Calculated properties

ReN2 in Pa-3 by r2SCAN meta-GGA -> formation energy from the elements 0.59 eV atom⁻¹
Pd1 Rh5 Ti6 in Immm by r2SCAN meta-GGA -> formation energy from the elements -0.74 eV atom⁻¹
Sc2InS in P63/mmc by DFT-LDA -> formation energy from the elements -1.41 eV atom⁻¹
kyanite-type Al2GeO5 in P-1 by HSE06 hybrid DFT -> formation energy from the elements -2.62 eV atom⁻¹
Mn1 Si2 Ti8 in Immm by r2SCAN meta-GGA -> formation energy from the elements -0.33 eV atom⁻¹
Ag3 F6 Fr1 in P1 by r2SCAN meta-GGA -> formation energy from the elements -1.61 eV atom⁻¹
Ba1 Cr1 O4 in Pnma by LAK -> formation energy from the elements -2.60 eV atom⁻¹ [expt.: formation enthalpy -342.2 kcal/mol (298 K)]
O4 Tc1 Ti1 in I4₁md by r2SCAN meta-GGA -> formation energy from the elements -2.50 eV atom⁻¹